Computed values

We ran r²SCAN shifted to the HSE06 gap on VCa2N3 in Cmc21 and found that its onset of direct absorption at 1 per μm is 3.11 eV, its calculated onset above band gap is 0.17 eV, its onset of direct absorption at 10 per μm is 3.50 eV, its direct absorption at 589 nm is 0.00 per μm and its efficiency of an ideal solar cell 0.5 μm thick by direct absorption is 3.1 %.

We ran HSE06 + spin-orbit coupling on n-type carriers in TiCu2S3 in C2/m and found that its Seebeck coefficient at 600 K (doping 1e+18 per cm³) is -644 μV/K, its Seebeck coefficient at 600 K (doping 1e+19 per cm³) is -446 μV/K, its Seebeck coefficient at 600 K (doping 1e+20 per cm³) is -250 μV/K and its Seebeck coefficient at 600 K (doping 1e+21 per cm³) is -63 μV/K.